DFT results

## stibioclaudetite (SbAsO3), oxygen vacancy defect, site 4e at 0.14 0.21 0.57, in the growth that favours it most
r²SCAN+rVV10 with HSE06 band edges results
remark: further charges may be stable
formation energy (charge +2, Fermi level at VBM): -2.07 eV
formation energy (charge +1, Fermi level at VBM): -0.30 eV
formation energy (charge 0, Fermi level at VBM): 1.09 eV
formation energy (charge -1, Fermi level at VBM): 5.17 eV
formation energy (charge -2, Fermi level at VBM): 8.44 eV